First-principles data

compound; space group; system; method; remark; result
gadolinium disulfide; P2₁/c; T = 600 K; r²SCAN; -; "frequency ω at which the normalized cumulative κL of 100 nm grains reaches 50% 60 cm^-1; frequency ω at which the normalized cumulative κL of 100 nm grains reaches 90% 148 cm^-1"
Pd-Ni compound Pd₂Ni; I4/mmm; -; LDA; -; magnetization M 0.50 Bohr magnetons per atom
LiFeI₄ (lithium iron iodide); I4̄; -; HSE06; not the ground state; average volume per atom 43.2 Å³ per atom
La-Rh-Zn compound La₆RhZn₅; Immm; -; r²SCAN; -; "electron occupation of the 5d subshell per lanthanum atom 2.5; normalized first moment of the occupied La 5d projected density of states about EF -1.74 eV; electron occupation of the 4f subshell per lanthanum atom 0.2; normalized first moment of the occupied La 4f projected density of states about EF -1.15 eV; electron occupation of the 4d subshell per rhodium atom 8.3; normalized first moment of the occupied Rh 4d projected density of states about EF -2.39 eV"
CaO₃ (calcium oxide); Aea2; (100) face; r²SCAN; -; γ_surf 0.64 J/m^2
La₃CuSiSe₇; P6₃; V_Cu; r2SCAN+rVV10 with HSE06 band edges; further charges may be stable; "N_unpaired (q = 0) 1; N_unpaired (q = -1) 0.00"
Ni₂ZrSb (nickel zirconium antimonide); P6₃/mmc; -; r²SCAN; -; ρ × λ (worst axis) 37.4 ×10⁻¹⁶ Ω m²
Ba₂SrO₃ (barium strontium oxide); Immm; -; PBEsol; without LO-TO splitting; highest optical phonon frequency at Γ 322 cm^-1
TaWS3Te; P3m1; -; r2SCAN+D3(BJ); -; lowest zone-center optical phonon frequency (negative if imaginary) 23.48 cm^-1
YPoI; Pmmn; -; r2SCAN+rVV10; -; "calculated minimum direct band gap 1.32 eV; calculated SOC-corrected band gap 0.72 eV"
Si (001) contacted by C₄₉-TiSi₂, with Sc segregated at the interface; -; -; r²SCAN; -; interface energy 1.16 J/m^2
Na₃Pu₂HfSe₆ (sodium plutonium hafnium selenide); C2/m; -; r2SCAN+rVV10; -; average volume per atom 25.0 Å³ per atom
ZrSnO₃ (zirconium tin oxide); R3̄c; -; r²SCAN; -; magnetization M 0.00 Bohr magnetons per atom
half-Heusler ScPtSb; F4̄3m; -; r²SCAN; -; "electron occupation of the 3d subshell per scandium atom 1.8; DOS-weighted average of E − E_VBM over occupied Sc 3d states -2.68 eV; electron occupation of the 5d subshell per platinum atom 9.0; DOS-weighted average of E − E_VBM over occupied Pt 5d states -4.20 eV; electron occupation of the 5s subshell per antimony atom 1.6; DOS-weighted average of E − E_VBM over occupied Sb 5s states -10.37 eV"
Co₃B₄ (cobalt boride); P4̄m2; -; r²SCAN; -; formation energy from the elements -0.11 eV/atom
zinc cyanamide; I4̄2d; C 1s core electrons, reference: graphite, in space group 194; r²SCAN; -; "VBM-referenced binding energy (BE) 285.41 eV; chemical shift of the core level 1.01 eV; core-level shift in the initial-state approximation -0.19 eV; core-hole screening contribution to the binding energy shift 1.20 eV"
Sc2FeCo3; R-3m; -; MACE-MPA-0 (machine-learned potential); -; "elastic constant C44 46.79 GPa; VRH Poisson's ratio 0.329; aggregate compressional wave velocity VP 5.655 km s⁻¹; polycrystalline shear wave velocity 2.853 km s⁻¹; ΘD (elastic) 396.1 K"
Lu(CH₃ON)₂(HCO₂)₃; C2; -; r²SCAN; -; "N–H nearest-neighbor distance 1.01 angstrom; H–C nearest-neighbor distance 1.09 angstrom; C–O nearest-neighbor distance 1.24 angstrom; Lu–O nearest-neighbor distance 2.26 angstrom"
Mg₂Cd₄Hg₂AsTe₇; P1; middle dopant pair; r²SCAN; -; "calculated widest DOS gap near the Fermi level EF 1.105 eV; calculated energy gap between occupied and unoccupied states 0.000 eV"
Ba₃Sb₄O(010) surface; P2₁/c; BaSb termination above 2 Sb, from the bulk band edges; HSE06; -; surface EA 2.72 eV
NbV₃C₂As₂; P3m1; -; r²SCAN; -; "G 128 GPa; tensile modulus 320 GPa; transverse contraction ratio 0.25; density 7.00 g/cm^3; hydrostatic bulk modulus 213 GPa; elastic anisotropy (universal index) 0.36"
BeCu₂SnSeS₃; P1; -; PET-MAD-S 1.6 (machine-learned potential); -; lowest zone-center optical phonon frequency (negative if imaginary) 72.46 cm^-1
Y-Pd-Ag compound YPd₃Ag₂; Cmmm; -; r²SCAN; -; density of states at the Fermi energy 0.27 per eV per atom
Rb₂KAlCl₆ (rubidium potassium aluminum chloride); Fm3̄m; -; r2SCAN+rVV10 shifted to the HSE06 gap; -; "direct-transition absorption onset at α = 10 × 10⁴ cm⁻¹ 7.34 eV; 589 nm absorption coefficient due to k-conserving transitions 0.00 per μm; ideal solar cell efficiency η (thickness L = 0.5 μm, direct absorption) 0.0 %"
CdI2-type vanadium ditelluride; -; shear strain of +6.75% between the [11̄00] and [112̄0] directions; HSE06+D3(BJ); -; lowest zone-center optical phonon frequency (negative if imaginary) 106.2 cm^-1
Li₂H₄O₂BrI; Pmm2; -1% uniaxial deformation along [001]; LDA; without LO-TO splitting; highest optical phonon frequency at Γ 3294 cm^-1
BiTi₈O₇ (bismuth titanium oxide); Cmmm; -; r²SCAN; -; "G 91 GPa; tensile modulus 231 GPa"
Pd2Au; Immm; -; r²SCAN; -; average volume per atom 15.8 Å³ per atom
Sr2Pt3Au4; Fmmm; -; r²SCAN; -; "unscreened intraband plasma energy 3.88 eV; smallest principal value of unscreened ħω_p 3.75 eV; plasmonic quality factor −ε1/ε2 at 633 nm 0.10; opaque-surface solar absorptance α_sol 43 %; visible light transmittance of a 10 nm film 24 %; energy width ΔE of the hyperbolic window 0.00 eV"
ScInW₂O₈ (scandium indium tungsten oxide); P3̄m1; (011̄2) face, O termination above O, from the bulk band edges; HSE06; -; valence band maximum below the vacuum level 7.50 eV
Hf₄CN; Cmmm; -; PBEsol; -; bulk resistivity at room temperature 23.2 μΩ-cm
ScGa₂AlO₆ (scandium gallium aluminum oxide); C2/c; -; r²SCAN; -; K0 184 GPa